Simulation summary

Task: estimate the r2SCAN result for CaIO2Sb (space group P2_1/m, monoclinic).
Answer: I 5p orbital occupancy per atom 5.6 and centre of gravity of the occupied I 5p states with respect to the top of the valence band -1.77 eV

Task: estimate the r²SCAN and r²SCAN+rVV10 result for Ag2S3SeSnSr (space group P1, triclinic) (remark: signs depend on the cell's orientation).
Answer: electronic contribution to the Pockels coefficient r43 -0.78 pm/V, electronic contribution to the Pockels coefficient r32 -0.67 pm/V, electronic contribution to the Pockels coefficient r53 -0.20 pm/V, electronic contribution to the Pockels coefficient r11 0.27 pm/V, electronic contribution to the Pockels coefficient r62 -0.31 pm/V and electronic contribution to the Pockels coefficient r22 0.19 pm/V

Q: What does r²SCAN+U give for F6VZn (space group P-1, triclinic)?
A: The C11 is 52.4 GPa, the C12 is -8.1 GPa, the C13 is 24.3 GPa, the C22 is 54.1 GPa, the C23 is 26.7 GPa and the C33 is 96.1 GPa.

Q: What does r²SCAN+DMFT at 600 K give for Nb2VO3 (space group P4/mmm) (double counting: following, bands: r2scan, kelvin: 600)?
A: The magnetic-ion share of the DMFT DOS at the gap edge where that share is smaller (0 if gapless or if a wide band sets the gap) is 0.00 %.

Task: estimate the HSEsol result for TiNb2Si2C5 (space group P3m1).
Answer: computed bandgap energy 0.0 eV

Q: What does r2SCAN give for AlIn2P2Sb (space group Cm, monoclinic)?
A: The computed minimum direct energy gap is 0.867 eV.

Q: What does r2SCAN give for Ni9Sb2Sc (space group P4/mmm, tetragonal)?
A: The CIELAB lightness is 81, the CIELAB red-green coordinate a* is 0.00, the CIELAB yellow-blue coordinate b* is 10 and the C* is 10.

Q: What does r²SCAN+U give for NiO6PbTl2 (space group C2, monoclinic)?
A: The Fermi-level DOS including spin-orbit effects is 0.03 per eV per atom.

Q: What does HSE06 give for Co3Zn (space group P-6m2)?
A: The wavenumber of the lowest-lying optical phonon at the Brillouin zone centre (negative if imaginary) is 16.47 cm^-1.

Q: What does r²SCAN+U give for Li3FeF6 (space group Pna21) (at 300 K)?
A: The upper cut-off frequency enclosing 50% of the integrated spectral thermal conductivity κ(ω) is 58 cm^-1 and the upper cut-off frequency enclosing 90% of the integrated spectral thermal conductivity κ(ω) is 161 cm^-1.

Q: What does r2SCAN give for BaIn9Mg3 (space group C2/m, monoclinic)?
A: The average energy of a set of vacancies is 0.13 eV.

Q: What does r2SCAN give for FeZn4Zr (space group F-43m, cubic)?
A: The magnetic moment per atom is 0.0 μB per atom.

Task: estimate the HSE06 result for a pair made of molybdenum substituting for indium and a fluorine interstitial defect in c-In2O3 (remark: Mo_In–F_i(+2) is lower with its parts further apart; F_i(+1) can rearrange into a lower defect; F_i can rearrange into a lower defect).
Answer: complex binding energy (> 0 is attractive) for Fermi level at the host's own trapped hole's level 0.17 eV

Q: What does r²SCAN+rVV10 give for Fm-3m Co2FeAl(100) on Pnma YCuS2(100), fit 2?
A: The shortest distance across the interface is 2.17 Å and the interface dipole (ID) is -0.225 eV.

Q: What does r2SCAN give for Ga4La3O12Y (space group R3c, rhombohedral) (remark: without LO-TO splitting)?
A: The ω_max(Γ) is 716 cm^-1.

Q: What does HSE06 give for O4ScTa (space group P2_1/c, monoclinic)?
A: The computed min. direct gap is 5.46 eV, the computed band-gap energy (incl. SOC) is 5.44 eV, the density ρ is 6.88 g cm⁻³ and the energy relative to competing phases is 16 meV atom⁻¹.

Q: What does r2SCAN give for AlTi4N3 (space group P63/mmc)?
A: The unscreened plasma frequency ωp from the r²SCAN functional is 1.66 eV, the r2SCAN square-wire resistivity ρ (w = 8 nm, T = 300 K) is 99.6 μΩ·cm, the phonon-limited electrical resistivity at 77 K from the Ziman formula is 2.60 μΩ·cm, the Drude mean free time of electrons at room temperature from the r2SCAN functional is 39.3 fs, the phonon-limited (1/ρ)(dρ/dT) at room temperature from r2SCAN is 0.464 % per K and the resistivity anisotropy ρ_max/ρ_min (r2SCAN) is 1.05.

Q: What does r2SCAN give for TiInBi (space group Ima2)?
A: The modulus of the Ti atomic spin moment with SO coupling is 0.80 μB.

Q: What does PBEsol give for Mg7S3SeTe3 (space group R3m, rhombohedral)?
A: The wavenumber of the lowest-lying optical phonon at the Brillouin zone centre (negative if imaginary) is 21.26 cm^-1.

Q: What does r2SCAN give for Pb5Se6Zn (space group C2/m, monoclinic)?
A: The formation energy per atom is -0.6 eV atom⁻¹.

Task: estimate the r²SCAN+rVV10 result for glassy SnGeTeSe (atomic ratio Sn:Ge:Te:Se = 11:24:27:38) (remark: a learned potential made the glass).
Answer: Born effective charge averaged over Ge atoms 2.34 e, Born effective charge averaged over Se atoms -1.88 e, Born effective charge averaged over Sn atoms 3.02 e and Born effective charge averaged over Te atoms -0.64 e

Q: What does PBEsol give for CoFeNi2 (space group P4/mmm, tetragonal) (under biaxial strain of +2% in the (001) plane)?
A: The atomic volume is 11 Å³ per atom.

Task: estimate the HSE06 result for Al2Pt5Y (space group I4/mmm, tetragonal).
Answer: formation energy per atom -1.3 eV atom⁻¹

Q: What does r²SCAN+rVV10 give for AgGeS2Se (space group C2/m, monoclinic)?
A: The incompressibility K is 21.9 GPa.

Q: What does r²SCAN+rVV10 give for delafossite PtCoO2(01-12) on tetragonal CdSnP2(100) (remark: this method failed a lab check: work of separation)?
A: The W_sep is 1.42 J m⁻².

Q: What does r2SCAN give for a configurationally random alloy of Sc0.75Cr0.25N (space group Fm-3m, cubic)?
A: The mixing enthalpy is 19.4 meV atom⁻¹, the regular-solution interaction parameter is 0.207 eV per shared site and the density ρ is 4.70 g cm⁻³.

Task: estimate the r²SCAN+rVV10 result for orthorhombic Pb3O4(100) on cubic AlSb(110).
Answer: W_sep 1.64 J m⁻², shortest distance across the interface 1.73 Å and interface dipole (ID) 0.211 eV

Task: estimate the r²SCAN+U result for Al4MgNiO8 (space group R3m, rhombohedral).
Answer: energy above the convex hull 36 meV atom⁻¹ and density ρ 4.03 g cm⁻³

Q: What does r²SCAN with spin–orbit coupling give for conduction electrons in Al4GeO8 (space group C2/m, monoclinic)?
A: The Seebeck coefficient at 900 K and a carrier concentration of 1e+18 cm⁻³ is -531 uV/K, the Seebeck coefficient at 900 K and a carrier concentration of 1e+19 cm⁻³ is -335 uV/K and the Seebeck coefficient at 900 K and a carrier concentration of 1e+20 cm⁻³ is -154 uV/K.

Task: estimate the r2SCAN result for CaHgMgPb (space group F-43m, cubic).
Answer: atomic volume 26 Å³ per atom

Q: What does r2SCAN give for a pair made of an arsenic substitutional and a carbon substitutional in Si-I?
A: The complex binding energy (> 0 is attractive) for (As_Si-C_Si)¹⁺ from As_Si¹⁺ + C_Si⁰ is -0.55 eV.

Task: estimate the MS2 result for zincblende GaSb.
Answer: atomic volume 29 Å³ per atom